DFT results

| Crystal | Space group | Method | Remark | Result |
|---|---|---|---|---|
| CuAl3Si2O9 | Cm | r2SCAN+U+rVV10 | - | unit cell volume 646.2 Å³; number of formula units Z 4; volume per atom 10.77 Å³ |
| lithium monoboride | P63/mmc, hexagonal | HSE06 | - | volume of the conventional unit cell 42.85 Å³; number of atoms in the cell 4; volume per atom 10.71 Å³ |
| ZrVPb | I4/mmm | PET-MAD-S 1.6 (machine-learned potential) | - | unit-cell volume (12 atoms) 248.1 Å³ |
| Y2Mn3CoSn4 | P-4m2, tetragonal | PBEsol | - | unit cell volume 195.8 Å³; number of atoms in the cell 10 |
| ZrCu3As2 | P-3m1, trigonal | r2SCAN | - | unit cell volume 91.02 Å³; number of atoms in the cell 6 |
| Pu3Sn | P4mm, tetragonal | PBEsol | - | unit cell volume (4 atoms) 93.98 Å³ |
| Ta3WMo | C2/m, monoclinic | EAM (force field) | - | volume of the unit cell (Z = 4) 340.5 Å³ |
| beta1-PdZn | - | PBEsol | - | cell volume V (Z = 1) 27.42 Å³ |
| BiSbSeTe2 | Cm, monoclinic | PET-OMat-S+D3(BJ) (machine-learned potential) | - | cell volume V (Z = 4) 619.5 Å³; volume per atom 30.98 Å³ |
| magnesium monosulfide | F-43m, cubic | r2SCAN0 | - | volume of the conventional unit cell 180.2 Å³; number of formula units Z 4 |
| YPt2In | Fm-3m, cubic | r2SCAN | - | volume of the unit cell (16 atoms) 309.1 Å³ |
| Fe4Co | Fmmm, orthorhombic | MEAM (force field) | - | cell volume V 232.0 Å³; number of atoms in the cell 20; volume per atom 11.60 Å³ |
| BeGeAs2 | P41212 | r2SCAN | - | unit-cell volume (16 atoms) 333.8 Å³ |
| In3PAs2 | P3m1, trigonal | PBEsol | - | unit-cell volume (Z = 1) 163.4 Å³ |
| rutile tungsten(IV) oxide | - | PBEsol | - | unit-cell volume (6 atoms) 66.03 Å³; volume per atom 11.01 Å³ |
| BaMoS4 | C2/m | vdW-DF3-opt2 | - | cell volume (24 atoms) 651.8 Å³ |
| YCoF5 | C2/c, monoclinic | PET-OMat-S (machine-learned potential) | - | unit cell volume (Z = 4) 420.3 Å³ |
| BaLi4As2 | R-3m | AM05 | - | cell volume (hexagonal axes) 430.5 Å³; number of atoms in the cell 21 |
| HfTi2Ge2 | P4/mbm, tetragonal | PBEsol | - | volume of the unit cell (Z = 2) 164.8 Å³ |
| Sc2C | R-3m | HSE06 | - | conventional cell volume (hexagonal axes, Z = 3) 158.1 Å³ |
| Mn5NiO8 | R-3m, rhombohedral | PBEsol | not the ground state; doubtful: the cells may be in different spin or electronic states, so their differences needn't come from the stated change | volume of the conventional unit cell (hexagonal axes, 42 atoms) 423.6 Å³ |
| caesium silver indium chloride double perovskite | - | PET-OMat-S (machine-learned potential) | - | unit-cell volume (Z = 4) 1212 Å³; volume per atom 30.30 Å³ |
| Nb4O5 | Cmmm, orthorhombic | r2SCAN | - | volume of the unit cell 221.8 Å³; number of atoms in the cell 18; volume per atom 12.32 Å³ |
| La4RhZn3 | P4/mmm | r2SCAN | - | unit cell volume (Z = 1) 204.7 Å³ |
| wolfram | Im-3m, cubic | PBE | - | unit cell volume 32.23 Å³; number of atoms in the cell 2 |
| fcc iridium | - | rev-vdW-DF2 | - | cell volume V (4 atoms) 57.21 Å³; volume per atom 14.30 Å³ |
| V2Mn | I4/mmm | LDA | - | cell volume V (Z = 2) 69.23 Å³ |
| ZrS3 | P21/m | PBE | - | conventional cell volume 186.9 Å³; number of atoms in the cell 8 |
| YPSe3 | P21/c, monoclinic | r2SCAN+rVV10 | - | cell volume V (20 atoms) 492.8 Å³ |
| BTeF | Amm2 | PET-MAD-S 1.6+D3(BJ) (machine-learned potential) | - | volume of the conventional unit cell 145.1 Å³; number of formula units Z 2 |
| tetragonal WSi2 | I4/mmm | rev-vdW-DF2 | - | conventional cell volume 81.99 Å³; number of atoms in the cell 6 |
| Cd3Zn3SeTe5 | Cm | Stillinger-Weber (force field) | - | unit-cell volume 718.4 Å³; number of atoms in the cell 24; volume per atom 29.93 Å³ |